{"formula": "LiScGeO4", "sg": "Pnma", "case": "(010) surface", "xc": "r2SCAN+rVV10", "remark": "about 0.7 eV less on a face of like energy", "depth of the conduction band minimum below the vacuum level in semilocal DFT [eV]": 2.56, "surface IE (semilocal DFT) [eV]": 7.27}
{"formula": "Sr3Ga3N5", "sg": "P-1", "case": "(10-1) surface", "xc": "r2SCAN+rVV10", "remark": "about 0.5 eV more on a face of like energy", "depth of the conduction band minimum below the vacuum level in semilocal DFT [eV]": 0.88, "surface IE (semilocal DFT) [eV]": 2.77}